{"compound": "Au₃Bi", "space_group": "I4/mmm", "method": "r2SCAN", "density [g/cm³]": 16.26, "mean distance to the nearest neighbour [Å]": 3.062, "lattice constant a [Å]": 4.330, "lattice constant c [Å]": 8.715, "mean distance from the Au site to its 12 nearest neighbours [Å]": 3.068}
{"compound": "ZnCdTaN3", "space_group": "C2/m", "method": "PBEsol", "mean electron mass [electron masses]": 0.59}
{"compound": "TaNb2N3", "space_group": "P-6m2", "method": "PBEsol", "shear modulus [GPa]": 235, "Young's modulus [GPa]": 574}
{"compound": "Ni₂Pd₃Pt₃", "space_group": "Pmmm", "method": "r2SCAN", "volume [Å³ per atom]": 14.2}
{"compound": "C₃H₆CrN₂O₆", "space_group": "P2₁/m", "method": "MS1", "calculated band gap [eV]": 1.60}
{"compound": "C10H10Cu2O12", "space_group": "P21/c", "method": "r2SCAN+rVV10", "electron mass (at 5° from c) [m_e]": 4.9, "electron mass (at 5° from the normal to the bc plane) [m_e]": 34}
{"compound": "RbTaCl₆", "space_group": "C2/c", "experiment": "RbTaCl6 (phase not stated): formation enthalpy = -1363.9 kJ/mol (single crystal, 298 K)", "method": "r2SCAN+rVV10", "energy above hull [meV/atom]": 0.0, "cohesive energy [eV/atom]": 4.02, "density [g/cm³]": 3.73, "formation energy with spin-orbit coupling [eV/atom]": -1.892}
{"compound": "manganese aluminate spinel", "space_group": "Fd-3m", "method": "Boltzmann equation in r2SCAN", "share of the lattice thermal conductivity that is tunnelling between modes at 300 K by the Boltzmann equation in r2SCAN [%]": 4.00, "mean width of the phonons, as a share of their frequency, in r2SCAN at 300 K [%]": 1.1}
{"compound": "NiAu₂Ga", "space_group": "Pmmm", "method": "r2SCAN+rVV10", "volume [Å³ per atom]": 14.9}
{"compound": "SrPd₄Sn₄", "space_group": "I4/m", "method": "r2SCAN", "absorption of a small sphere in water (400 to 700 nm) [μm²/μm³]": 16, "absorption of a small sphere in water (700 to 1350 nm) [μm²/μm³]": 3.0}
{"compound": "LaCm₃(PO₄)₄", "space_group": "Cm", "method": "r2SCAN", "electron density of states mass [m_e]": 25, "effective density of conduction states at 300 K [per cm³]": 3.1e+21, "distance to the next conduction band of its spin [eV]": 0.00, "distance to the conduction bottom of the other spin [eV]": 0.19, "hole mass [m_e]": 28, "hole density of states mass [m_e]": 21}
{"compound": "Zn₃BeTe₄", "space_group": "I-42m", "system": "Te-on-Zn antisite defect, 2a site (0, 0, 0), most favorable growth conditions for the defect", "method": "r2SCAN+rVV10 with HSE06 band edges", "formation energy with Fermi level at valence band top (charge +2) [eV]": 1.20, "formation energy with Fermi level at valence band top (charge +1) [eV]": 1.28, "formation energy with Fermi level at valence band top (charge 0) [eV]": 1.83, "formation energy with Fermi level at valence band top (charge -1) [eV]": 3.27, "formation energy with Fermi level at valence band top (charge -2) [eV]": 4.85}
{"compound": "Y₂MgAu₃Al₄", "space_group": "P-4m2", "method": "r2SCAN", "states at the Fermi level [per eV per atom]": 0.42}
{"compound": "Pa-3 PdAs2(111) on P21/c CaTiSiO5(100)", "method": "r2SCAN+rVV10", "remark": "this method failed a lab check: work of separation", "work of separation [J/m²]": 0.71}
{"compound": "MgTa₂N₃", "space_group": "P6₃/mcm", "method": "r2SCAN", "shear modulus [GPa]": 220, "Young's modulus [GPa]": 529, "Poisson ratio": 0.20, "density [g/cm³]": 11.6, "hydrostatic bulk modulus [GPa]": 295, "universal anisotropy index": 0.01}
{"compound": "PtCu", "space_group": "P4mm", "method": "PET-OMat-S (machine-learned potential)", "volume [Å³ per atom]": 13.8}
{"compound": "Ba₈P₃NI₄", "space_group": "R-3m", "method": "r2SCAN+rVV10", "volume [Å³ per atom]": 37.8}
{"compound": "Y₂AgAl₃", "space_group": "Cm", "method": "r2SCAN", "elastic constant (C46) [GPa]": 4.4}
{"compound": "BaSrPb₂Br₈", "space_group": "Pmmm", "method": "r2SCAN+rVV10", "quadrupole coupling size (Sr) [MHz]": 6.54, "highest NQR line (Sr) [MHz]": 1.08, "field gradient Vzz (Pb) [×10²¹ V/m²]": -0.71, "field gradient's asymmetry (Pb)": 0.19}
{"compound": "Ca2Ir3GaGe4", "space_group": "P-4m2", "method": "r2SCAN", "colour CIELAB (L*)": 76, "colour CIELAB (a*)": 5, "colour CIELAB (b*)": 1, "colour CIELAB (C*)": 6}
{"compound": "Mg30MnVO32", "space_group": "P4/mmm", "method": "r2SCAN+U shifted to the HSE06 gap", "refractive index at 589 nm (across c)": 1.74, "refractive index at 589 nm (along c)": 1.75}
{"compound": "dithorium oxide phosphate(201)", "space_group": "Cmce", "system": "terminated by O (out of ThO) over half a plane of O, OP, Th (out of ThO) and O, from the bulk band edges", "method": "HSE06", "surface electron affinity [eV]": 1.56}
{"compound": "MnPt₃O₈", "space_group": "R-3m", "system": "freestanding sheet, 1 monolayer", "method": "r2SCAN+rVV10", "remark": "not the ground state", "surface electron affinity [eV]": 5.83}
{"compound": "Sc₂Cd₂C", "space_group": "R-3m", "method": "r2SCAN", "resistivity times mean free path along worst axis [×10⁻¹⁶ Ω m²]": 19.0}
{"compound": "CaPd₃Ge", "space_group": "P4mm", "method": "r2SCAN", "interband ε2 (0.5 eV)": 27, "interband ε2 (0.75 eV)": 41, "interband ε2 (1 eV)": 40, "interband ε2 (1.25 eV)": 33, "interband ε2 (1.5 eV)": 23, "interband ε2 (2 eV)": 20}
{"compound": "K₃Y₂ScS₆", "space_group": "C2/m", "method": "r2SCAN+rVV10", "distance to the next valence band [eV]": 0.00}
{"compound": "CeBN₂", "space_group": "P-1", "method": "r2SCAN", "mean Bader basin volume (Ce) [Å³]": 17.7, "mean Bader basin volume (B) [Å³]": 2.1, "mean Bader basin volume (N) [Å³]": 14.6}
{"compound": "C₈H₆BrNS", "space_group": "P2₁2₁2₁", "method": "r2SCAN+rVV10", "energy of formation [eV per atom]": 0.09}
{"compound": "melilite-type Ba₂MgGe₂O₇", "method": "r2SCAN+rVV10", "volume [Å³ per atom]": 16.1}
{"compound": "K₂Li(SCN)₃", "space_group": "Pna2₁", "method": "r2SCAN", "nearest neighbours (C–N) [Å]": 1.18, "nearest neighbours (C–S) [Å]": 1.63, "nearest neighbours (Li–N) [Å]": 2.00, "nearest neighbours (K–N) [Å]": 2.89}
{"compound": "NaLi₂RuF₆", "space_group": "R3", "method": "r2SCAN", "volume [Å³ per atom]": 11.3}
{"compound": "Tl₃Nd₂TbTe₆", "space_group": "C2/m", "method": "r2SCAN+rVV10", "volume [Å³ per atom]": 35.3}